Calculated properties

| formula | symmetry | system | theory | remark | result |
|---|---|---|---|---|---|
| tetragonal Al1 Ga1 O6 Te1 | P4₂nm | - | DFT-r2SCAN | - | volumetric mass density 5.92 g/cc; formation energy with respect to competing phases 3 meV atom⁻¹; cohesion energy 4.88 eV per atom |
| monoclinic Cl6 K2 Pu1 | C2/m | (110) slab, 11.7 Å thin film | DFT-r2SCAN | doubtful: the cells may differ in a second way, such as a distortion that only some of them made, so their differences needn't come from the stated change | surface IP 6.33 eV |
| trigonal Ba1 O6 Pt2 | P3̄1m | - | DFT-r2SCAN | - | bulk elastic modulus 96 GPa |
| hexagonal Co2 Ga3 Y1 | P6/mmm | - | DFT-r2SCAN | - | RMS Fermi velocity vF,rms 2.16 10⁵ m/s; plasma frequency along the a axis 1.37 eV; plasma frequency along the b axis 1.37 eV; Drude plasma frequency for E ∥ c 2.46 eV |
| rhombohedral Ba1 Be2 Cl8 Sn1 | R3̄ | - | r2SCAN+rVV10 | - | energy above the convex hull 22 meV atom⁻¹; cohesion energy 3.90 eV per atom; volumetric mass density 3.25 g/cc; ΔHf (incl. SOC) -1.898 eV per atom |
| monoclinic As1 Bi1 Se3 | P2₁/m | arsenic vacancy defect, in the growth environment that most promotes this defect | r2SCAN+rVV10 with HSE06 band edges | By its imaginary polar vibration the perfect crystal would distort at 0 K, and these numbers are for the undistorted form | defect formation energy at mid-gap -0.04 eV |
| P-3m1 ZrTe2(0001) on P-3m1 La2O3(0001) | - | - | r2SCAN+rVV10 | this method failed a lab check: work of separation | W_sep 0.425 J/m2 |
| monoclinic C2 Co1 La1 | Cc | holes | HSE06+SOC | - | maximum S²σ/τ at room temperature 16 ×10¹⁰ W/(m K² s); maximum S²σ/τ at 600 K 29 ×10¹⁰ W/(m K² s); maximum S²σ/τ at 900 K 38 ×10¹⁰ W/(m K² s) |